Computed values

formula & symmetry & functional & mass density [g/cm^3] & mean nearest-neighbor separation [Å] & a [Å] & lattice constant c [Å] & average distance from the Al site to its first coordination shell [Å] \\
\hline
AlB$_{4}$N$_{2}$P$_{3}$ & R3m, No. 160 & r2SCAN+rVV10 & 2.986 & 1.775 & 2.869 & 44.74 & 1.946 \\